Calculated properties

C3H4FeO5 (space group Pc)
functional: r2SCAN+U+rVV10 shifted to the HSE06 gap
zero-frequency electronic refractive index: 1.63
ε_inf: 2.66
optical constant n at 589 nm: 1.66
long-wavelength Δn: 0.147
double refraction for 589 nm light: 0.173
Abbe's number: 24

Sr2AgCu3P4 (space group No. 115), neutral Ag_i, 30-site supercell
functional: HSE06
average DOS within approximately ±0.4 eV of the Fermi level: 0.254 states/eV per atom

Pt4Ni3PdAu4Al4 (space group I4mm)
functional: LDA
average DOS within approximately ±0.4 eV of the Fermi level: 0.361 states/eV per atom

Ta11Nb4B20 (space group No. 71)
functional: r²SCAN
real part of the dielectric constant at a wavelength of 633 nm: -2.0
imaginary part of the relative permittivity at 633 nm: 18

Te2S (space group No. 5)
functional: r2SCAN+rVV10
compression modulus: 22 GPa

TlSn2SbO8 (space group Cmmm)
functional: r2SCAN shifted to the HSE06 gap
calculated optical absorption onset relative to Eg: 1.11 eV
E_onset (direct absorption, α = 10/μm): 3.96 eV
direct optical absorption coefficient α at λ = 589 nm: 0.00 per μm
ideal solar conversion efficiency of a 0.5 micron thick PV cell without phonon-assisted absorption: 4.1 %

PdSe2(001) contacted by TiGe2(001)
functional: r2SCAN+rVV10 with HSE06 band edges
remark: this method failed a lab check: a barrier's change between two metals on one substrate
hole barrier height: 0.29 eV

lanthanum orthoferrite (LaFeO3)
functional: HSE06
calculated smallest valence-to-conduction band separation at the same k-point: 3.65 eV

SrYInCl6 (space group No. 163)
functional: r2SCAN+rVV10
main component Vzz of the EFG tensor at Sr: 2.45 ×10²¹ V/m²
EFG asymmetry (Sr): 0.00
magnitude of e²qQ/h at the Sr site: 18.1 MHz
frequency of the uppermost Sr NQR line: 3.01 MHz
main component Vzz of the EFG tensor at Y: 0.66 ×10²¹ V/m²
EFG asymmetry (Y): 0.00

GeSiS4 (space group I-4), Al on Si's site, in the growth that favours it most
functional: r2SCAN with HSE06 band edges
remark: further charges may be stable
E_form (EF at midgap): 0.35 eV

AlSiSe3 (space group No. 162)
functional: HSE06
calculated band gap of the monolayer: 3.17 eV

wurtzite ZnPo
functional: r2SCAN+rVV10
in-plane (ab) hole effective mass: 0.59 m_e
effective hole mass along the crystallographic c axis: 0.90 m_e

CeNi2Sn2 (space group No. 139)
functional: r²SCAN
Fermi-level DOS projected onto Ce 5d orbitals (per eV per Ce atom): 0.82
Fermi-level DOS projected onto Ce 4f orbitals (per eV per Ce atom): 0.58
Fermi-level DOS projected onto Ni 3d orbitals (per eV per Ni atom): 0.79
Fermi-level DOS projected onto Sn 5s orbitals (per eV per Sn atom): 0.040
Fermi-level DOS projected onto Sn 5p orbitals (per eV per Sn atom): 0.37

AgGaTeS (space group No. 9), K_Ga
functional: r2SCAN+rVV10, against HSE06's band edges
acceptor level position above Ev: 0.83 eV
trap depth of the deepest defect level, relative to the nearest band edge: 0.80 eV

AlCrWO6 (space group No. 163)
functional: r2SCAN+U
NN Al–O separation: 1.90 Å
NN W–O separation: 1.92 Å
NN Cr–O separation: 2.02 Å

MgCdTe2 (space group No. 26), Se_Te (site 1 of 2), 12.5% Se doping
functional: GW (G0W0 from HSE06)
calculated widest DOS gap near the Fermi level EF: 2.487 eV
calculated occupied-unoccupied gap: 2.487 eV